First-principles data

With r2SCAN+rVV10 with HSE06 band edges, we obtain for P42/mnm CrO2(101) on I4/m Ga2Te5(121) (remark: this method failed a lab check: a barrier's change between two metals on one substrate) an n-type Schottky barrier height of 1.26 eV and a p-type Schottky barrier height of 0.238 eV.

With r2SCAN+rVV10 with HSE06 band edges, we obtain for P213 RhSi(110) on F-43m CdS(110) (remark: this method failed a lab check: a barrier's change between two metals on one substrate) an n-type Schottky barrier height of 0.12 eV and a p-type Schottky barrier height of 1.99 eV.

Calculations on Fm-3m CaO(100) contacted by P4/mmm MnGa(110) with r2SCAN+rVV10 with HSE06 band edges (remark: this method failed a lab check: a barrier's change between two metals on one substrate) yield an n-type Schottky barrier height of 3.08 eV and a p-type Schottky barrier height of 2.23 eV.

Calculations on the Ni(111)/1L-α-In2Se3 (octahedral In down) contact with r2SCAN+rVV10 with HSE06 band edges (remark: the sheet didn't stay whole; this method failed a lab check: a barrier's change between two contacts, against spectra) yield an n-type Schottky barrier height of -0.292 eV and a p-type Schottky barrier height of 1.83 eV.

With r2SCAN+rVV10 with HSE06 band edges, we obtain for the Ir(111)/1L-WSe2 contact (remark: this method failed a lab check: a barrier's change between two contacts, against spectra) an n-type Schottky barrier height of 0.985 eV and a p-type Schottky barrier height of 0.764 eV.

With r2SCAN with HSE06 band edges, we obtain for Ca5Sb3 on GaN(0001) (remark: this method failed its lab check) an n-type Schottky barrier height of -0.05 eV and a p-type Schottky barrier height of 3.20 eV.

Calculations on Ni2In3 on a ZnO(000-1) substrate with r2SCAN with HSE06 band edges (remark: this method failed its lab check) yield an n-type Schottky barrier height of 0.46 eV and a p-type Schottky barrier height of 2.03 eV.

With r2SCAN with HSE06 band edges, we obtain for Re3B on a ZnO(000-1) substrate (remark: this method failed its lab check) an n-type Schottky barrier height of -0.18 eV and a p-type Schottky barrier height of 2.67 eV.